Calculated properties

Fe-langasite Sr3Fe3SbSi2O14 / r2SCAN+U / other spins edge below the valence band top: 0.19 eV / other spins edge above the conduction band bottom: 0.16 eV
CsIrHBr6 in No. 1 / HSE / calculated least direct gap: 0.98 eV
InVO2 in No. 12 / r2SCAN+U / elastic constant (C46): -7.9 GPa
CrP4O12 in No. 15 / r2SCAN+U / elastic constant (C44): 0.4 GPa / elastic constant (C55): 28.0 GPa / elastic constant (C66): 33.5 GPa / elastic constant (C15): -1.7 GPa / elastic constant (C25): 12.3 GPa / elastic constant (C35): -9.9 GPa